First-principles data

r²SCAN+U gives Fe(H2PO4)3 in R-3c, No. 167 an E_hull of 22 meV/atom and a mass density of 2.14 g/cm^3.